Compound  Space group  Theory  Result
SrYb2(PO4)2·2H2O  C2/m  r2SCAN meta-GGA  energy above hull 143 meV/atom; cohesive energy 5.00 eV/atom; states at Fermi level 0.17 per eV per atom; unenhanced Sommerfeld coefficient 7.6 mJ/(mol K²); density 5.07 g/cm³; formation energy with spin-orbit coupling -2.345 eV/atom
Sc2V4Co3C3  C2/c  r2SCAN meta-GGA  energy above hull 36 meV/atom; cohesive energy 5.77 eV/atom; states at Fermi level 0.51 per eV per atom; unenhanced Sommerfeld coefficient 14.4 mJ/(mol K²); density 5.89 g/cm³
Sr2AuGa3  P-6m2  r2SCAN meta-GGA  energy above hull 31 meV/atom; cohesive energy 3.22 eV/atom; states at Fermi level 0.63 per eV per atom; unenhanced Sommerfeld coefficient 8.94 mJ/(mol K²); density 6.24 g/cm³; formation energy with spin-orbit coupling -0.642 eV/atom
ordered Ba0.5Sr0.5Zn5  Pmmm  r2SCAN meta-GGA  energy above hull 54 meV/atom; cohesive energy 1.75 eV/atom; states at Fermi level 0.37 per eV per atom; unenhanced Sommerfeld coefficient 5.28 mJ/(mol K²); density 6.42 g/cm³
Cm2Rh3Cu  R-3m  r2SCAN meta-GGA  energy above hull 5 meV/atom; cohesive energy 5.24 eV/atom; states at Fermi level 0.80 per eV per atom; unenhanced Sommerfeld coefficient 2.26 ×10⁻⁴ k_B/K per atom; density 13.67 g/cm³; net moment 0.00 μB per formula unit
TiPdAu2  Pmmn  r2SCAN meta-GGA  energy above hull 0.0 meV/atom; cohesive energy 4.39 eV/atom; states at Fermi level 0.37 per eV per atom; unenhanced Sommerfeld coefficient 3.44 mJ/(mol K²); density 14.1 g/cm³; formation energy with spin-orbit coupling -0.509 eV/atom
Zr2Ni3Si  P6_3/mmc  r2SCAN meta-GGA  energy above hull 52 meV/atom; cohesive energy 5.64 eV/atom; states at Fermi level 0.77 per eV per atom; unenhanced Sommerfeld coefficient 10.86 mJ/(mol K²); density 7.65 g/cm³
Ti2Zn2Al  Cmmm  r2SCAN meta-GGA  energy above hull 21 meV/atom; cohesive energy 3.51 eV/atom; states at Fermi level 0.46 per eV per atom; unenhanced Sommerfeld coefficient 5.45 mJ/(mol K²); density 5.46 g/cm³
Fe7Pd6  Pbam  r2SCAN meta-GGA  energy above hull 63 meV/atom; cohesive energy 4.46 eV/atom; states at Fermi level 0.45 per eV per atom; unenhanced Sommerfeld coefficient 13.8 mJ/(mol K²); density 9.72 g/cm³
La2CoGa6  Fm-3m  r2SCAN meta-GGA  energy above hull 69 meV/atom; cohesive energy 3.85 eV/atom; states at Fermi level 0.34 per eV per atom; unenhanced Sommerfeld coefficient 7.20 mJ/(mol K²); density 7.15 g/cm³
Ga5Al7  C2/m  r2SCAN meta-GGA  energy above hull 91 meV/atom; cohesive energy 3.19 eV/atom; states at Fermi level 0.36 per eV per atom; unenhanced Sommerfeld coefficient 10.2 mJ/(mol K²); density 4.50 g/cm³
La2AgGa3  Fmmm  r2SCAN meta-GGA  energy above hull 34 meV/atom; cohesive energy 3.87 eV/atom; states at Fermi level 0.68 per eV per atom; unenhanced Sommerfeld coefficient 9.66 mJ/(mol K²); density 6.80 g/cm³
ScNbFe  Amm2  r2SCAN meta-GGA  energy above hull 144 meV/atom; cohesive energy 4.98 eV/atom; states at Fermi level 0.98 per eV per atom; unenhanced Sommerfeld coefficient 6.90 mJ/(mol K²); density 6.15 g/cm³
Cu2TiAl  P63/mmc  r2SCAN meta-GGA  energy above hull 57 meV/atom; cohesive energy 4.30 eV/atom; states at Fermi level 0.39 per eV per atom; unenhanced Sommerfeld coefficient 3.72 mJ/(mol K²); density 6.05 g/cm³
CoZn6  Cmmm  r2SCAN meta-GGA  energy above hull 53 meV/atom; cohesive energy 1.95 eV/atom; states at Fermi level 0.29 per eV per atom; unenhanced Sommerfeld coefficient 4.83 mJ/(mol K²); density 7.57 g/cm³
BaAg2  I41/amd  r2SCAN meta-GGA  energy above hull 19 meV/atom; cohesive energy 2.86 eV/atom; states at Fermi level 0.47 per eV per atom; unenhanced Sommerfeld coefficient 3.36 mJ/(mol K²); density 6.46 g/cm³
ordered Na1.5Li0.5SbS3  C2/m  r2SCAN meta-GGA  energy above hull 54 meV/atom; cohesive energy 3.16 eV/atom; states at Fermi level 0.45 per eV per atom; unenhanced Sommerfeld coefficient 6.30 mJ/(mol K²); density 3.39 g/cm³; formation energy with spin-orbit coupling -0.849 eV/atom
Sr2Os3B5  C2  r2SCAN meta-GGA  energy above hull 0.0 meV/atom; cohesive energy 6.27 eV/atom; states at Fermi level 0.34 per eV per atom; unenhanced Sommerfeld coefficient 7.9 mJ/(mol K²); density 9.08 g/cm³; formation energy with spin-orbit coupling -0.372 eV/atom
La2Ir4InSb3  P-4m2  r2SCAN meta-GGA  energy above hull 15 meV/atom; cohesive energy 5.36 eV/atom; states at Fermi level 0.60 per eV per atom; unenhanced Sommerfeld coefficient 14.2 mJ/(mol K²); density 11.7 g/cm³; formation energy with spin-orbit coupling -0.708 eV/atom
ThCo2Si2  I4/mmm  r2SCAN meta-GGA  energy above hull 0.0 meV/atom; cohesive energy 5.69 eV/atom; states at Fermi level 0.52 per eV per atom; unenhanced Sommerfeld coefficient 6.15 mJ/(mol K²); density 8.62 g/cm³; formation energy with spin-orbit coupling -0.745 eV/atom
V3Rh5  Cmmm  r2SCAN meta-GGA  energy above hull 22 meV/atom; cohesive energy 5.56 eV/atom; states at Fermi level 0.66 per eV per atom; unenhanced Sommerfeld coefficient 12.48 mJ/(mol K²); density 10.25 g/cm³
Cr2FePd8  C2/m  r2SCAN meta-GGA  energy above hull 19 meV/atom; cohesive energy 4.18 eV/atom; states at Fermi level 0.79 per eV per atom; unenhanced Sommerfeld coefficient 20.5 mJ/(mol K²); density 10.46 g/cm³
Hf6InSn  P4/mmm  r2SCAN meta-GGA  energy above hull 15 meV/atom; cohesive energy 5.70 eV/atom; states at Fermi level 0.69 per eV per atom; unenhanced Sommerfeld coefficient 13.04 mJ/(mol K²); density 12.58 g/cm³; formation energy with spin-orbit coupling -0.221 eV/atom
RbPdH2  Cmcm  r2SCAN meta-GGA  energy above hull 0.0 meV/atom; cohesive energy 2.69 eV/atom; states at Fermi level 0.14 per eV per atom; unenhanced Sommerfeld coefficient 1.36 mJ/(mol K²); density 3.96 g/cm³